Computed values

crystal; symmetry; theory; strain at the best match to cubic LaAlO3(001) that keeps its symmetry [%]; smallest cell that fits cubic LaAlO3(001) within 2% [Å²]; strain at the best simple match to cubic LaAlO3(001) that keeps its symmetry [%]; strain at the best simple match to cubic LaAlO3(001) [%]
Bi2ReO6; I4/mmm; DFT (r2SCAN); 0.50; 14; 0.50; 0.5